Simulation summary

With r2SCAN, we obtain for tetragonal SmRh2Si2 [I4/mmm, No. 139] a mean atoms-in-molecules (AIM) charge on Sm of 1.62 e, a mean atoms-in-molecules (AIM) charge on Rh of -1.01 e and a mean atoms-in-molecules (AIM) charge on Si of 0.20 e.

Calculations on C15H12BF4N3O [P-1] with r²SCAN+rVV10 yield a mean atoms-in-molecules (AIM) charge on C of 0.19 e, a mean atoms-in-molecules (AIM) charge on H of 0.18 e, a mean atoms-in-molecules (AIM) charge on B of 2.52 e, a mean atoms-in-molecules (AIM) charge on O of -1.23 e, a mean atoms-in-molecules (AIM) charge on N of -0.94 e and a mean atoms-in-molecules (AIM) charge on F of -0.86 e.

Calculations on tetragonal TiPt14Cu [P4/mmm, No. 123] with r2SCAN yield a mean atoms-in-molecules (AIM) charge on Ti of 1.70 e, a mean atoms-in-molecules (AIM) charge on Pt of -0.16 e and a mean atoms-in-molecules (AIM) charge on Cu of 0.50 e.

With r²SCAN+U, we obtain for monoclinic Sr3Ti2MoO9 [C2/m, No. 12] a mean atoms-in-molecules (AIM) charge on Sr of 1.64 e, a mean atoms-in-molecules (AIM) charge on Ti of 2.37 e, a mean atoms-in-molecules (AIM) charge on Mo of 2.37 e and a mean atoms-in-molecules (AIM) charge on O of -1.34 e.

Calculations on layered LiCrO2 [R-3m, No. 166] with r²SCAN+U yield a mean atoms-in-molecules (AIM) charge on Li of 0.91 e, a mean atoms-in-molecules (AIM) charge on Cr of 1.81 e and a mean atoms-in-molecules (AIM) charge on O of -1.36 e.

Calculations on monoclinic CaY2ZrAs4 [P2/m, No. 10] with r2SCAN yield a mean atoms-in-molecules (AIM) charge on Ca of 1.39 e, a mean atoms-in-molecules (AIM) charge on Y of 1.81 e, a mean atoms-in-molecules (AIM) charge on Zr of 1.84 e and a mean atoms-in-molecules (AIM) charge on As of -1.71 e.

With r2SCAN, we obtain for tetragonal La2VPt3Si4 [P-4m2, No. 115] a mean atoms-in-molecules (AIM) charge on La of 1.60 e, a mean atoms-in-molecules (AIM) charge on V of 0.87 e, a mean atoms-in-molecules (AIM) charge on Pt of -1.81 e and a mean atoms-in-molecules (AIM) charge on Si of 0.34 e.

Calculations on orthorhombic CaPd3Au [Imma, No. 74] with r2SCAN yield a mean atoms-in-molecules (AIM) charge on Ca of 1.44 e, a mean atoms-in-molecules (AIM) charge on Pd of -0.31 e and a mean atoms-in-molecules (AIM) charge on Au of -0.52 e.

With r²SCAN+rVV10, we obtain for Rb5Cr2S6 [C2/c] a mean atoms-in-molecules (AIM) charge on Rb of 0.82 e, a mean atoms-in-molecules (AIM) charge on Cr of 1.34 e and a mean atoms-in-molecules (AIM) charge on S of -1.13 e.

Calculations on tetragonal Lu3Ru2Hg [P4/mmm, No. 123] with r2SCAN yield a mean atoms-in-molecules (AIM) charge on Lu of 1.46 e, a mean atoms-in-molecules (AIM) charge on Ru of -1.64 e and a mean atoms-in-molecules (AIM) charge on Hg of -1.10 e.

Calculations on rhombohedral Cs3(B12H12)Cl [R-3m, No. 166] with r2SCAN yield a mean atoms-in-molecules (AIM) charge on Cs of 0.88 e, a mean atoms-in-molecules (AIM) charge on B of 0.50 e, a mean atoms-in-molecules (AIM) charge on H of -0.65 e and a mean atoms-in-molecules (AIM) charge on Cl of -0.86 e.

Calculations on orthorhombic ThTeS [Pnma, No. 62] with r²SCAN+rVV10 yield a mean atoms-in-molecules (AIM) charge on Th of 2.21 e, a mean atoms-in-molecules (AIM) charge on Te of -0.99 e and a mean atoms-in-molecules (AIM) charge on S of -1.22 e.

Calculations on Na2TlRhO4 [P2/m] with r2SCAN yield a mean atoms-in-molecules (AIM) charge on Na of 0.87 e, a mean atoms-in-molecules (AIM) charge on Tl of 1.43 e, a mean atoms-in-molecules (AIM) charge on Rh of 1.32 e and a mean atoms-in-molecules (AIM) charge on O of -1.12 e.

Calculations on tetragonal SrZnAsF [P4/nmm, No. 129] with r2SCAN yield a mean atoms-in-molecules (AIM) charge on Sr of 1.61 e, a mean atoms-in-molecules (AIM) charge on Zn of 0.52 e, a mean atoms-in-molecules (AIM) charge on As of -1.26 e and a mean atoms-in-molecules (AIM) charge on F of -0.87 e.

Calculations on orthorhombic Y3SeS2 [Immm, No. 71] with r2SCAN yield a mean atoms-in-molecules (AIM) charge on Y of 1.71 e, a mean atoms-in-molecules (AIM) charge on Se of -1.62 e and a mean atoms-in-molecules (AIM) charge on S of -1.75 e.

With r²SCAN+rVV10, we obtain for RbKTl2Te2 [P-3m1] a mean atoms-in-molecules (AIM) charge on Rb of 0.77 e, a mean atoms-in-molecules (AIM) charge on K of 0.78 e, a mean atoms-in-molecules (AIM) charge on Tl of 0.27 e and a mean atoms-in-molecules (AIM) charge on Te of -1.05 e.

Calculations on monoclinic ordered ZrTe0.5S1.5 [C2/m, No. 12] with r²SCAN+rVV10 yield a mean atoms-in-molecules (AIM) charge on Zr of 2.08 e, a mean atoms-in-molecules (AIM) charge on Te of -0.80 e and a mean atoms-in-molecules (AIM) charge on S of -1.12 e.

With r2SCAN, we obtain for Ca2Ga5Al3 [P-4m2] a mean atoms-in-molecules (AIM) charge on Ca of 1.40 e, a mean atoms-in-molecules (AIM) charge on Ga of -0.72 e and a mean atoms-in-molecules (AIM) charge on Al of 0.27 e.

With r2SCAN, we obtain for Na4PdGeO6 [C2] a mean atoms-in-molecules (AIM) charge on Na of 0.86 e, a mean atoms-in-molecules (AIM) charge on Pd of 1.39 e, a mean atoms-in-molecules (AIM) charge on Ge of 2.43 e and a mean atoms-in-molecules (AIM) charge on O of -1.21 e.

Calculations on monoclinic BaCaSiO4 [P21/m, No. 11] with r2SCAN yield a mean atoms-in-molecules (AIM) charge on Ba of 1.63 e, a mean atoms-in-molecules (AIM) charge on Ca of 1.60 e, a mean atoms-in-molecules (AIM) charge on Si of 3.28 e and a mean atoms-in-molecules (AIM) charge on O of -1.63 e.

With r²SCAN+rVV10, we obtain for rhombohedral K2PbCdI6 [R3, No. 146] a mean atoms-in-molecules (AIM) charge on K of 0.85 e, a mean atoms-in-molecules (AIM) charge on Pb of 1.02 e, a mean atoms-in-molecules (AIM) charge on Cd of 0.92 e and a mean atoms-in-molecules (AIM) charge on I of -0.60 e.

With r2SCAN, we obtain for orthorhombic ZrNiZn4 [Pmma, No. 51] a mean atoms-in-molecules (AIM) charge on Zr of 1.52 e, a mean atoms-in-molecules (AIM) charge on Ni of -0.73 e and a mean atoms-in-molecules (AIM) charge on Zn of -0.20 e.

Calculations on GeBr2F10 [P21/c] with r²SCAN+rVV10 yield a mean atoms-in-molecules (AIM) charge on Ge of 2.79 e, a mean atoms-in-molecules (AIM) charge on Br of 1.63 e and a mean atoms-in-molecules (AIM) charge on F of -0.61 e.

With r²SCAN+rVV10, we obtain for monoclinic C12H10N2O [Pc, No. 7] a mean atoms-in-molecules (AIM) charge on C of 0.23 e, a mean atoms-in-molecules (AIM) charge on H of 0.11 e, a mean atoms-in-molecules (AIM) charge on O of -1.24 e and a mean atoms-in-molecules (AIM) charge on N of -1.32 e.